formula & symmetry & system & theory & result \\
\hline
LuRh3B & Pm-3m & (111) surface, ending in B over LuRh3 and, on the other side, ending in LuRh3 over B & DFT (r2SCAN) & mean surface energy γ 2.30 J/m^2; mean surface stress (f$_{xx}$ + f$_{yy}$)/2 (tension positive) 1.7 N/m \\
Bi$_4$Sb$_3$Te & Pm & (100) slab, top layer SbTe, then Bi and, on the other side, top layer 2 Bi, then 2 Sb & r2SCAN+rVV10 & mean surface energy γ 0.37 J/m^2; mean surface stress (f$_{xx}$ + f$_{yy}$)/2 (tension positive) 1.0 N/m \\
AgMgSn$_2$Te$_4$ & P2/m & (10$\bar{1}$) slab, top layer Te, then AgSn and, on the other side, top layer MgSnTe$_2$, then Te & r2SCAN+rVV10 & mean surface energy γ 0.40 J/m^2; mean surface stress (f$_{xx}$ + f$_{yy}$)/2 (tension positive) 0.8 N/m \\
Sn3Ge & P-4m2 & (001) surface, ending in Sn over Sn and Ge and, on the other side, ending in Sn over Ge & DFT (r2SCAN) & mean surface energy γ 0.72 J/m^2; mean surface stress (f$_{xx}$ + f$_{yy}$)/2 (tension positive) 0.6 N/m \\
CuAl2-type Cr$_2$B & - & (100) slab, top layer B, then Cr and, on the other side, top layer Cr, then Cr & DFT (r2SCAN) & mean surface energy γ 4.24 J/m^2; mean surface stress (f$_{xx}$ + f$_{yy}$)/2 (tension positive) 4.0 N/m \\
Ti$_5$Ga$_4$ & P6$_3$/mcm & (0001) slab, top layer Ti$_2$Ga, then Ti$_3$Ga$_3$ and, on the other side, top layer Ti$_3$Ga$_3$, then Ti$_2$Ga & DFT (r2SCAN) & mean surface energy γ 1.88 J/m^2; mean surface stress (f$_{xx}$ + f$_{yy}$)/2 (tension positive) 1.5 N/m \\
Ti$_6$SiN$_4$ & Cmcm & (001) slab, top layer TiSi, then Ti and, on the other side, top layer Ti, then N & DFT (r2SCAN) & mean surface energy γ 2.23 J/m^2; mean surface stress (f$_{xx}$ + f$_{yy}$)/2 (tension positive) 3.1 N/m \\
BaSrNi$_4$Ge$_2$ & P$\bar{6}$m2 & (10$\bar{1}$0) slab, top layer BaNi$_2$, then SrNi$_2$ and, on the other side, top layer 2 Ge, then SrNi$_2$ & DFT (r2SCAN) & mean surface energy γ 1.29 J/m^2; mean surface stress (f$_{xx}$ + f$_{yy}$)/2 (tension positive) 0.1 N/m \\
LuTiSi & P4/nmm & (101) slab, top layer Lu, then Lu and, on the other side, top layer Ti, then 2 Si & DFT (r2SCAN) & mean surface energy γ 1.94 J/m^2; mean surface stress (f$_{xx}$ + f$_{yy}$)/2 (tension positive) 0.6 N/m \\
GdNiZn & P$\bar{6}$2m & (11$\bar{2}$1) slab, top layer NiZn, then Gd and, on the other side, top layer 2 Ni, then 2 Gd & DFT (r2SCAN) & mean surface energy γ 1.21 J/m^2; mean surface stress (f$_{xx}$ + f$_{yy}$)/2 (tension positive) 0.9 N/m \\
Nb5MoSn2 & P-4m2 & (100) surface, ending in half a plane of Nb over NbMoSn and, on the other side, ending in half a plane of Nb over Nb2Sn & DFT (r2SCAN) & mean surface energy γ 2.16 J/m^2; mean surface stress (f$_{xx}$ + f$_{yy}$)/2 (tension positive) 2.8 N/m \\
Mo$_3$Se$_4$S$_2$ & P3m1 & (0001) slab, top layer Se, then Mo, Se and S & r2SCAN+rVV10 & mean surface energy γ 0.20 J/m^2; energy per unit area to cleave the crystal 25.0 meV/Å²; mean surface stress (f$_{xx}$ + f$_{yy}$)/2 (tension positive) 0.0 N/m \\
Sc$_2$PtCuGa$_4$ & Amm2 & (001) slab, top layer Cu, then 2 Ga and, on the other side, top layer Pt, then 2 Ga & DFT (r2SCAN) & mean surface energy γ 1.31 J/m^2; mean surface stress (f$_{xx}$ + f$_{yy}$)/2 (tension positive) 1.7 N/m \\
LiNbO2 & R3m & (10-11) surface, ending in Li over O and, on the other side, ending in Nb over O & DFT (r2SCAN) & mean surface energy γ 1.97 J/m^2; mean surface stress (f$_{xx}$ + f$_{yy}$)/2 (tension positive) 1.0 N/m \\
CsPb(CO3)F & P-6m2 & (0001) surface, ending in CsF over PbCO3 and, on the other side, ending in PbCO3 over CsF & DFT (r2SCAN) & mean surface energy γ 0.22 J/m^2; filled surface-state level above E$_v$ 0.64 eV; mean surface stress (f$_{xx}$ + f$_{yy}$)/2 (tension positive) 0.7 N/m \\
La6Mg23C & Fm-3m & (111) surface, ending in 3 Mg over Mg and, on the other side, ending in 3 La over 3 Mg & DFT (r2SCAN) & mean surface energy γ 0.84 J/m^2; mean surface stress (f$_{xx}$ + f$_{yy}$)/2 (tension positive) 0.2 N/m \\
ZrTaSb & I4/mmm & (110) slab, top layer ZrSb, then Ta and, on the other side, top layer Ta, then ZrSb & DFT (r2SCAN) & mean surface energy γ 1.54 J/m^2; mean surface stress (f$_{xx}$ + f$_{yy}$)/2 (tension positive) 1.8 N/m \\
Zr$_4$CN & Imma & (101) slab, top layer 4 Zr, then CN$_2$ and, on the other side, top layer C, then 4 Zr & DFT (r2SCAN) & mean surface energy γ 2.19 J/m^2; mean surface stress (f$_{xx}$ + f$_{yy}$)/2 (tension positive) 0.4 N/m \\
Gd$_5$Y$_{11}$O$_{24}$ & P1 & (001) slab, top layer Y$_3$O$_4$, then GdO$_2$ and, on the other side, top layer O, then YO, O and Y$_2$O & DFT (r2SCAN) & mean surface energy γ 1.31 J/m^2; filled surface-state level above E$_v$ 0.26 eV; E$_{CBM}$ − E$_{SS}$ (lowest unoccupied surface state) 0.62 eV; mean surface stress (f$_{xx}$ + f$_{yy}$)/2 (tension positive) 0.2 N/m \\
ordered CdTe$_{0.75}$S$_{0.25}$ & Pmm2 & (010) slab, top layer CdS, then CdTe and, on the other side, top layer CdTe, then CdTe and CdTe & r2SCAN+rVV10 & mean surface energy γ 0.43 J/m^2; mean surface stress (f$_{xx}$ + f$_{yy}$)/2 (tension positive) 0.1 N/m \\
monoclinic Y₂FeCoGe₂C(001) & Cm & outermost layer YGe, subsurface Co and, on the other side, outermost layer YGe, subsurface Fe & DFT (r2SCAN) & mean surface energy γ 1.12 J/m^2; mean surface stress (f$_{xx}$ + f$_{yy}$)/2 (tension positive) 1.3 N/m \\
Sc11Si10 & I4/mmm & (001) surface, ending in half a plane of Sc over Si and, on the other side, ending in half a plane of Sc over Sc4Si8 & DFT (r2SCAN) & mean surface energy γ 1.51 J/m^2; mean surface stress (f$_{xx}$ + f$_{yy}$)/2 (tension positive) 1.0 N/m \\
MnCo$_3$ & P$\bar{6}$m2 & (10$\bar{1}$1) slab, top layer Co, then Co and Mn and, on the other side, top layer Co, then Mn & DFT (r2SCAN) & mean surface energy γ 1.83 J/m^2; mean surface stress (f$_{xx}$ + f$_{yy}$)/2 (tension positive) -0.2 N/m \\
Ba$_2$SrPt & Pnna & (011) slab, top layer Ba, then Ba and Pt and, on the other side, top layer Sr, then Ba & DFT (r2SCAN) & mean surface energy γ 0.36 J/m^2; mean surface stress (f$_{xx}$ + f$_{yy}$)/2 (tension positive) 0.1 N/m \\